When a Sn-on-Ti substitution (site 1 of 4) in Ti$_4$V$_3$C$_3$N$_4$ (R3m, #160) (Sn doping level: 8.33%) is calculated with r²SCAN (remark: doubtful: the cells may differ in a second way, such as a distortion that only some of them made, so their differences needn't come from the stated change), the DOS within ~0.4 eV of E$_F$ is 0.440 states/eV per atom.
We ran r²SCAN+SOC on a Ga-on-B substitution (10-fold site) in Mo$_5$B$_3$ (Fmmm, #69) (1/12 substitution) and found that its DOS within ~0.4 eV of E$_F$ is 0.504 states/eV per atom.
When a Mn-on-Co substitution (site 1 of 2) in Co$_3$NiSi$_8$ (P4/mmm, #123) (1/12 substitution) is calculated with HISS, the DOS within ~0.4 eV of E$_F$ is 0.238 states/eV per atom.
We ran r²SCAN on Cu2HgSnSe3Te (Cm) and found that its DOS within ~0.4 eV of E$_F$ is 0.132 states/eV per atom.
We ran v2-sregTM on L12 TaCo3 (Pm-3m) and found that its DOS within ~0.4 eV of E$_F$ is 0.854 states/eV per atom.